Simulation summary

CdGeP2 chalcopyrite, substitutional antimony on the germanium site
functional: DD-RSH-CAM
(1+/0) charge transition level above the VBM: 1.57 eV
donor ionization energy (1+/0): 0.13 eV
acceptor ionization energy (0/1-): 1.60 eV
(0/1-) charge transition level below the CBM: 0.11 eV

InSiSe3 in P-31m, #162, hydrogen interstitial
functional: hybrid DFT (HSE06)
(1+/1-) charge transition level above the VBM: 1.44 eV
(1+/1-) charge transition level below the CBM: 0.20 eV

ordered Mg0.25Zn0.75Se in P-43m, #215, substitutional aluminum on the magnesium site
functional: hybrid DFT (HSE06)
(1+/0) charge transition level above the VBM: 2.61 eV
donor ionization energy (1+/0): 0.03 eV

c-BN, substitutional beryllium on the boron site neighboring substitutional carbon on the boron site
functional: hybrid DFT (HSE06)
(0/2-) charge transition level above the VBM: 5.66 eV
(0/2-) charge transition level below the CBM: 0.14 eV